1. Ca2PCl (R-3m): PET-OMAD-S (machine-learned potential) absolute entropy at 298.15 K 130.56 J/(mol K)
2. ThIr3B2 (P6/mmm): r2SCAN heat capacity at constant volume (50 K) 49.8 J/(mol K), heat capacity at constant volume (100 K) 84.6 J/(mol K), heat capacity at constant volume (200 K) 117.0 J/(mol K), heat capacity at constant volume (298 K) 131.4 J/(mol K), heat capacity at constant volume (600 K) 144.6 J/(mol K), heat capacity at constant volume (1000 K) 147.6 J/(mol K)
3. Pt3Ni7 (Pmm2): PBEsol+DMFT coefficient of the T-linear term in the electronic heat capacity 133.6 mJ/(mol K²)
4. Dy2HfS5 (Pnma): r2SCAN, harmonic upper edge divided by lower edge of the lowest-frequency gap in the r2SCAN phonon spectrum (set to 1 without a gap) 1, zero-point vibrational energy (ZPVE) from the r2SCAN meta-GGA 37.1 meV per atom, vibrational contribution to the entropy at 298 K using the r²SCAN functional 243.2 J/(mol K)
5. Ni3Sb with Cu on 6 of 18 Ni sites: r2SCAN relative volume change upon formation from the pure elements -18.9 %, ΔfH -0.0648 eV/atom, energy relative to competing phases 0.062 eV/atom
6. Sr2Mn2Cu15 (R-3m): r2SCAN convex hull distance ΔE_hull 29 meV per atom, E_coh 3.63 eV atom⁻¹, density of states at the Fermi level 0.41 per eV per atom, Sommerfeld constant without mass enhancement 18.4 mJ/(mol K²), theoretical density 7.50 g/cm3
7. IrRhIn2 (110) (Fm-3m), 9.1 Å thick film: PBEsol+DMFT coefficient of the T-linear term in the electronic heat capacity 5.844 mJ/(mol K²)
8. melt-quenched amorphous 54La2O3–46Al2O3 (mol%): r2SCAN+rVV10 (remark: a learned potential made the glass) vibrational entropy (300 K) 2.51 k_B per atom, energy of zero-point motion 68.0 meV per atom
9. GaAlAsN (P3m1): PBEsol lowest zone-centre optic mode frequency (negative when imaginary) 83.53 cm⁻¹, mean coefficient of linear thermal expansion at T = 300 K 7.720 ×10⁻⁶ K⁻¹, CTE perpendicular to c at 300 K 9.925 ×10⁻⁶ K⁻¹, linear thermal expansivity along c at 300 K 3.311 ×10⁻⁶ K⁻¹, mean Gruneisen parameter ⟨γ⟩ (300 K) 1.034, heat capacity at constant pressure (300 K) 84.88 J/(mol K)
10. Co5CuGa4 (110) (P4/mmm), 8.0 Å thick film: PBEsol+DMFT coefficient of the T-linear term in the electronic heat capacity 86.40 mJ/(mol K²)
11. Cs4K2CuSi2O8 (P42/mnm): r2SCAN S_vib(50 K) 82 J/(mol K), S_vib(100 K) 197 J/(mol K), S_vib(200 K) 372 J/(mol K), S_vib(298 K) 500 J/(mol K), S_vib(600 K) 758 J/(mol K), S_vib(1000 K) 964 J/(mol K)
12. Sc2CuRu (P4/mmm): PET-OMAD-S (machine-learned potential) mean coefficient of linear thermal expansion at T = 300 K 11.14 ×10⁻⁶ K⁻¹, mean Gruneisen parameter ⟨γ⟩ (300 K) 1.624, heat capacity at constant pressure (300 K) 95.44 J/(mol K), absolute entropy at 298.15 K 129.52 J/(mol K)